Simulation summary

Crystal  Symmetry  Functional  Result
Ni₅Pt₇  Cmmm  DFT (r2SCAN)  worst-axis resistivity scaling figure of merit ρ_0 × λ 12.6 ×10⁻¹⁶ Ω m²; spin polarisation of the current 33 %
Y₂HfSi₂  P4/mbm  DFT (r2SCAN)  worst-axis resistivity scaling figure of merit ρ_0 × λ 23.2 ×10⁻¹⁶ Ω m²; spin polarisation of the current 15 %
Y₂Pt₆P  R3̄m  DFT (r2SCAN)  worst-axis resistivity scaling figure of merit ρ_0 × λ 22.1 ×10⁻¹⁶ Ω m²
La₂Fe₉Al  Cmmm  DFT (r2SCAN)  worst-axis resistivity scaling figure of merit ρ_0 × λ 20.1 ×10⁻¹⁶ Ω m²; spin polarisation of the current 33 %
Y₆MnSn₂  P6̄2m  DFT (r2SCAN)  worst-axis resistivity scaling figure of merit ρ_0 × λ 80.8 ×10⁻¹⁶ Ω m²; spin polarisation of the current 35 %
LaAu₄Al₈Si  I4/mmm  DFT (r2SCAN)  worst-axis resistivity scaling figure of merit ρ_0 × λ 36.6 ×10⁻¹⁶ Ω m²
ZrPdPt₄  Cmcm  DFT (r2SCAN)  worst-axis resistivity scaling figure of merit ρ_0 × λ 17.2 ×10⁻¹⁶ Ω m²
CrMnFe₂  P4mm  DFT (r2SCAN)  worst-axis resistivity scaling figure of merit ρ_0 × λ 15.6 ×10⁻¹⁶ Ω m²; spin polarisation of the current 65 %
Pd₆Ag₂Au  Fmmm  DFT (r2SCAN)  worst-axis resistivity scaling figure of merit ρ_0 × λ 12.0 ×10⁻¹⁶ Ω m²
Zn6InGa6  Immm  DFT (r2SCAN)  worst-axis resistivity scaling figure of merit ρ_0 × λ 11.5 ×10⁻¹⁶ Ω m²
Ti₂RhPt  C2/m  DFT (r2SCAN)  worst-axis resistivity scaling figure of merit ρ_0 × λ 10.3 ×10⁻¹⁶ Ω m²
RhIrAl₄  C2/m  DFT (r2SCAN)  worst-axis resistivity scaling figure of merit ρ_0 × λ 46.7 ×10⁻¹⁶ Ω m²
Sc3NbMn8  P1  DFT (r2SCAN)  worst-axis resistivity scaling figure of merit ρ_0 × λ 60.7 ×10⁻¹⁶ Ω m²
CrCo2Zn2  I4/mmm  DFT (r2SCAN)  worst-axis resistivity scaling figure of merit ρ_0 × λ 104 ×10⁻¹⁶ Ω m²
Y₆Rh₂Au  Immm  DFT (r2SCAN)  worst-axis resistivity scaling figure of merit ρ_0 × λ 40.6 ×10⁻¹⁶ Ω m²; spin polarisation of the current -10 %
NiPt  P6̄m2  DFT (r2SCAN)  worst-axis resistivity scaling figure of merit ρ_0 × λ 8.12 ×10⁻¹⁶ Ω m²; spin polarisation of the current 33 %